Q: What does MACE-MPA-0 (machine-learned potential) give for C1 Nb2 O1 in R-3m?
A: The unit cell volume (hexagonal axes, Z = 3) is 138.7 Å³ and the volume per atom is 11.56 Å³.

Task: estimate the PBEsol result for La1 Ni2 S4 in I41/a.
Answer: unit cell volume 518.4 Å³, number of atoms in the cell 28 and volume per atom 18.51 Å³

Task: estimate the PBEsol result for Nb1 O4 Ru1 in Cmmm.
Answer: cell volume (12 atoms) 132.4 Å³ and volume per atom 11.03 Å³

Task: estimate the PBEsol result for Mo2 N3 Ti2 in I4/mmm.
Answer: conventional cell volume (Z = 2) 146.7 Å³ and volume per atom 10.48 Å³

Task: estimate the rev-vdW-DF2 result for Mo1 Te4 W1 in P-6m2.
Answer: volume of the unit cell 152.5 Å³ and number of atoms in the cell 6

Q: What does r2SCAN give for Pd5Tl2Ge in Pbam?
A: The unit cell volume is 271.2 Å³, the number of atoms in the cell is 16 and the volume per atom is 16.95 Å³.

Task: estimate the HSE06 result for Co2 Si1 in P63/mmc.
Answer: unit cell volume 60.98 Å³ and number of formula units Z 2

Task: estimate the LDA result for Cd1 S4 Zn3 in Amm2.
Answer: conventional cell volume 319.0 Å³ and number of formula units Z 2

Q: What does HSE06 give for Al1 In1 O3 in Pnma?
A: The conventional cell volume (Z = 4) is 194.8 Å³.

Q: What does SevenNet-0 (machine-learned potential) give for Ca2 O5 Sc2 in P4/mmm?
A: The unit cell volume is 124.9 Å³, the number of formula units Z is 1 and the volume per atom is 13.87 Å³.

Task: estimate the r2SCAN result for Ga1 Mn2 Pd4 Sn1 in R-3m.
Answer: cell volume V (hexagonal axes, 24 atoms) 371.8 Å³

Q: What does PBEsol give for monoclinic KClO3 in P21/m?
A: The unit cell volume is 174.2 Å³ and the number of atoms in the cell is 10.